Simulation summary

Sn<sub>2</sub>Zn<sub>2</sub>SbP<sub>3</sub> (C2), p-type carriers by HSE06 with spin–orbit coupling -> highest power factor over relaxation time (300 K) 7.6 ×10¹⁰ W/(m K² s), highest power factor over relaxation time (600 K) 28 ×10¹⁰ W/(m K² s), highest power factor over relaxation time (900 K) 55 ×10¹⁰ W/(m K² s)
GaMg<sub>2</sub>BiO<sub>6</sub> (R3), p-type carriers by r2SCAN with spin–orbit coupling -> highest power factor over relaxation time (300 K) 23 ×10¹⁰ W/(m K² s), highest power factor over relaxation time (600 K) 37 ×10¹⁰ W/(m K² s), highest power factor over relaxation time (900 K) 38 ×10¹⁰ W/(m K² s)
Ba(C<sub>2</sub>H<sub>2</sub>O<sub>4</sub>)(C<sub>2</sub>O<sub>4</sub>)·2H<sub>2</sub>O (C2/c), p-type carriers by HSE06 with spin–orbit coupling (remark: The holes are so heavy that they may hop rather than move in bands, which the calculation assumes) -> highest power factor over relaxation time (300 K) 6.9 ×10¹⁰ W/(m K² s), highest power factor over relaxation time (600 K) 4.9 ×10¹⁰ W/(m K² s), highest power factor over relaxation time (900 K) 3.8 ×10¹⁰ W/(m K² s)
AgInGeTe4 (I-4), electrons by r2SCAN with spin–orbit coupling (remark: The undoped crystal's own electrons and holes change the coefficient by 10 μV/K or more up to 10¹⁹ per cm³ at 900 K, and the second set's often at heavier doping and lower temperature too. Those values hang on the gap, and on giving electrons and holes the same relaxation time. r2SCAN usually makes a gap too narrow. HSE06 gives these bands a gap of 1.10 eV) -> highest power factor over relaxation time (300 K) 8.6 ×10¹⁰ W/(m K² s), highest power factor over relaxation time (600 K) 24 ×10¹⁰ W/(m K² s), highest power factor over relaxation time (900 K) 34 ×10¹⁰ W/(m K² s)
Ge<sub>4</sub>TeSe<sub>3</sub> (Pmn2<sub>1</sub>), p-type carriers by r2SCAN with spin–orbit coupling (remark: The undoped crystal's own electrons and holes change the coefficient by 10 μV/K or more up to 10¹⁸ per cm³ at 600 K and up to 10¹⁹ at 900 K, and the second set's often at heavier doping and lower temperature too. Those values hang on the gap, and on giving electrons and holes the same relaxation time. r2SCAN usually makes a gap too narrow. HSE06 gives these bands a gap of 0.81 eV) -> highest power factor over relaxation time (300 K) 23 ×10¹⁰ W/(m K² s), highest power factor over relaxation time (600 K) 66 ×10¹⁰ W/(m K² s), highest power factor over relaxation time (900 K) 100 ×10¹⁰ W/(m K² s)
BeHgSe<sub>2</sub> (I-42d), p-type carriers by HSE06 with spin–orbit coupling -> highest power factor over relaxation time (300 K) 7.4 ×10¹⁰ W/(m K² s), highest power factor over relaxation time (600 K) 24 ×10¹⁰ W/(m K² s), highest power factor over relaxation time (900 K) 42 ×10¹⁰ W/(m K² s)
Zn2TeS (Cm), electrons by r2SCAN with spin–orbit coupling -> highest power factor over relaxation time (with a coefficient of at least 100 microvolt per K, 600 K) 4.3 ×10¹⁰ W/(m K² s), highest power factor over relaxation time (with a coefficient of at least 100 microvolt per K, 900 K) 10 ×10¹⁰ W/(m K² s)
BaPtP<sub>2</sub>O<sub>8</sub> (C2/m), free carriers (electrons) by HSE06 with spin–orbit coupling -> highest power factor over relaxation time (300 K) 21 ×10¹⁰ W/(m K² s), highest power factor over relaxation time (600 K) 33 ×10¹⁰ W/(m K² s), highest power factor over relaxation time (900 K) 39 ×10¹⁰ W/(m K² s)